HSE06 + SOC predicts that electron carriers in Mg2GeO4 (magnesium orthogermanate) (Fd-3m) has a maximum PF/τ at room temperature of 2.4 ×10¹⁰ W/(m K² s), a maximum PF/τ at 600 K of 6.8 ×10¹⁰ W/(m K² s) and a maximum PF/τ at 900 K of 12 ×10¹⁰ W/(m K² s).